{"compound": "WS2", "space_group": "R3m, #160", "method": "a model fitted to full electron-phonon transport (PBEsol, on bands fitted to HSE06's, with spin-orbit coupling)", "maximum n-type power factor (direction-averaged, from a model fitted to full matrix elements) [μW/(cm K²)]": 130}